Calculated properties

monoclinic BiSbGeO₅ in Cm, No. 8 by HSE06 -> unit cell volume (32 atoms) 471.0 Å³, volume per atom 14.72 Å³
Ga2SeI4 in I4/mmm by PBEsol -> unit cell volume (14 atoms) 480.9 Å³
cubic Li in Im-3m, No. 229 by LDA -> unit cell volume (2 atoms) 38.02 Å³
NbWFe2Ga4Ge4 in I-42m by LDA (remark: not the ground state) -> unit cell volume (Z = 2) 367.1 Å³, volume per atom 15.30 Å³
tetragonal Al₃Cd₅ in P4/mmm, No. 123 by PBEsol -> unit cell volume (Z = 1) 156.6 Å³, volume per atom 19.58 Å³
monoclinic WTa₂CN₂ in Pm, No. 6 by PBEsol -> unit cell volume 66.88 Å³, number of formula units Z 1
cubic RuMnCrAs in F-43m, No. 216 by r2SCAN -> unit cell volume 230.8 Å³, number of formula units Z 4
rutile MgF2 in P42/mnm by SevenNet-0 (machine-learned potential) -> unit cell volume 67.73 Å³, number of formula units Z 2, volume per atom 11.29 Å³